Simulation summary

monoclinic BiHg$_8$Cd$_7$O$_{16}$ in C2/m, monoclinic by hybrid DFT (HSE06) -> theoretical band-gap energy 0.00 eV
a-Ge$_{36}$Te$_{39}$S$_{25}$ (at.%) by r2SCAN with HSE06's shift (remark: a learned potential made the glass) -> n at 1550 nm 3.424